DFT results

Formula  Space group  Method  Result
La₂GaAl₂Si  P-6m2  r2SCAN meta-GGA  quadrupole coupling size (Ga) 10.6 MHz; highest NQR line (Ga) 5.29 MHz; field gradient Vzz (Si) -1.23 ×10²¹ V/m²; field gradient's asymmetry (Si) 0.00
BaCu(SeO₃)₂  P2₁/c  r2SCAN+U  quadrupole coupling size (Cu) 79.5 MHz; highest NQR line (Cu) 39.8 MHz
Ca₂Ni₃GaSi₄  P-4m2  r2SCAN meta-GGA  quadrupole coupling size (Ga) 12.7 MHz; highest NQR line (Ga) 6.36 MHz
BaCaN  P3m1  r2SCAN+rVV10  quadrupole coupling size (Ca) 1.17 MHz; highest NQR line (Ca) 0.251 MHz; field gradient Vzz (N) 0.86 ×10²¹ V/m²; field gradient's asymmetry (N) 0.00; quadrupole coupling size (N) 0.423 MHz; highest NQR line (N) 0.317 MHz
Ca2Zn  I4/mcm  r2SCAN meta-GGA  quadrupole coupling size (Zn) 2.19 MHz; highest NQR line (Zn) 0.658 MHz
BaZrAs₂  R3m  r2SCAN+rVV10  quadrupole coupling size (Zr) 11.2 MHz; highest NQR line (Zr) 3.35 MHz
TaMo₆  R-3  r2SCAN meta-GGA  quadrupole coupling size (Mo) 0.554 MHz; highest NQR line (Mo) 0.165 MHz
Sr₂CrMoO₆  C2/m  r2SCAN+U  quadrupole coupling size (Cr) 4.52 MHz; highest NQR line (Cr) 2.26 MHz; field gradient Vzz (Mo) 6.69 ×10²¹ V/m²; field gradient's asymmetry (Mo) 0.13; quadrupole coupling size (Mo) 3.56 MHz; highest NQR line (Mo) 1.06 MHz
SrRuIrB₂  I-4m2  r2SCAN meta-GGA  quadrupole coupling size (Ru) 150 MHz; highest NQR line (Ru) 45.1 MHz; field gradient Vzz (B) 1.81 ×10²¹ V/m²; quadrupole coupling size (B) 1.77 MHz; highest NQR line (B) 0.887 MHz
SrLaIn₂  P2₁/m  r2SCAN meta-GGA  quadrupole coupling size (La) 34.5 MHz; highest NQR line (La) 7.32 MHz
K₂TcBr₅Cl  I4mm  r2SCAN+rVV10  quadrupole coupling size (Tc) 6.04 MHz; highest NQR line (Tc) 1.01 MHz; field gradient Vzz (Cl) 13.7 ×10²¹ V/m²; field gradient's asymmetry (Cl) 0.01; quadrupole coupling size (Cl) 27.1 MHz; highest NQR line (Cl) 13.5 MHz
Ga₂ThCl₆  P2₁/c  r2SCAN+rVV10  quadrupole coupling size (Th) 1641 MHz; highest NQR line (Th) 477 MHz
K2U2TiSe6  C2/m  r2SCAN+rVV10  quadrupole coupling size (Ti) 7.70 MHz; highest NQR line (Ti) 1.65 MHz
InMoSbO6  P42nm  r2SCAN meta-GGA  quadrupole coupling size (Mo) 7.63 MHz; highest NQR line (Mo) 2.18 MHz; field gradient Vzz (Sb) 5.62 ×10²¹ V/m²; field gradient's asymmetry (Sb) 0.13; quadrupole coupling size (Sb) 73.8 MHz; highest NQR line (Sb) 22.1 MHz
CaPdO3  P6322  r2SCAN meta-GGA  quadrupole coupling size (O) 8.67 MHz; highest NQR line (O) 2.60 MHz
LaCu₂Ga₃  P6/mmm  r2SCAN meta-GGA  quadrupole coupling size (Cu) 4.13 MHz; highest NQR line (Cu) 2.07 MHz; field gradient Vzz (Ga) -3.78 ×10²¹ V/m²; field gradient's asymmetry (Ga) 0.93; quadrupole coupling size (Ga) 15.6 MHz; highest NQR line (Ga) 8.89 MHz
AgSnAsTe3  P21/m  r2SCAN+rVV10  quadrupole coupling size (As) 26.9 MHz; highest NQR line (As) 14.3 MHz
InNbS₂  P-6m2  r2SCAN meta-GGA  quadrupole coupling size (Nb) 28.9 MHz; highest NQR line (Nb) 4.82 MHz; field gradient Vzz (S) -0.25 ×10²¹ V/m²; field gradient's asymmetry (S) 0.00; quadrupole coupling size (S) 0.413 MHz; highest NQR line (S) 0.206 MHz
Rb₂AuSb  Cmcm  r2SCAN+rVV10  quadrupole coupling size (Sb) 189 MHz; highest NQR line (Sb) 56.8 MHz
KSrPSe₄  P2₁/m  r2SCAN+rVV10  quadrupole coupling size (Sr) 23.4 MHz; highest NQR line (Sr) 3.77 MHz; field gradient Vzz (P) 0.70 ×10²¹ V/m²; field gradient's asymmetry (P) 0.80
LaZnGeF  P4/nmm  r2SCAN meta-GGA  quadrupole coupling size (Zn) 6.20 MHz; highest NQR line (Zn) 1.86 MHz; field gradient Vzz (Ge) 2.32 ×10²¹ V/m²; field gradient's asymmetry (Ge) 0.00; quadrupole coupling size (Ge) 11.0 MHz; highest NQR line (Ge) 1.83 MHz
NaVIO₆  P312  r2SCAN meta-GGA  quadrupole coupling size (V) 10.3 MHz; highest NQR line (V) 2.17 MHz; field gradient Vzz (I) 2.90 ×10²¹ V/m²; field gradient's asymmetry (I) 0.78; quadrupole coupling size (I) 48.2 MHz; highest NQR line (I) 13.2 MHz
BaSe₂S  Cc  r2SCAN+rVV10  quadrupole coupling size (S) 39.0 MHz; highest NQR line (S) 20.2 MHz
calcite LuBO₃  -  r2SCAN meta-GGA  quadrupole coupling size (B) 2.69 MHz; highest NQR line (B) 1.34 MHz; field gradient Vzz (O) -5.75 ×10²¹ V/m²; field gradient's asymmetry (O) 0.90; quadrupole coupling size (O) 3.56 MHz; highest NQR line (O) 0.956 MHz
Ba₂OClF  P3m1  r2SCAN+rVV10  quadrupole coupling size (Cl) 1.20 MHz; highest NQR line (Cl) 0.599 MHz; field gradient Vzz (F) -0.45 ×10²¹ V/m²; field gradient's asymmetry (F) 0.00
Au₂Zn₂Bi  I4/mmm  r2SCAN meta-GGA  quadrupole coupling size (Bi) 46.5 MHz; highest NQR line (Bi) 7.75 MHz
Hf₂AlGe  P2₁/m  r2SCAN meta-GGA  quadrupole coupling size (Ge) 8.59 MHz; highest NQR line (Ge) 1.43 MHz
Ba2Al  I4/mmm  r2SCAN+rVV10  quadrupole coupling size (Al) 2.16 MHz; highest NQR line (Al) 0.648 MHz
Bi₃TiNbO₉  I4mm  r2SCAN meta-GGA  quadrupole coupling size (Nb) 40.0 MHz; highest NQR line (Nb) 6.66 MHz
ZrTiIr  Pnma  r2SCAN meta-GGA  quadrupole coupling size (Ti) 14.5 MHz; highest NQR line (Ti) 2.95 MHz
RbTbS₂  R-3m  r2SCAN+rVV10  quadrupole coupling size (S) 0.121 MHz; highest NQR line (S) 0.061 MHz
La₂Rh₄Ge₃Sb  P-4m2  r2SCAN meta-GGA  quadrupole coupling size (Sb) 220 MHz; highest NQR line (Sb) 66.1 MHz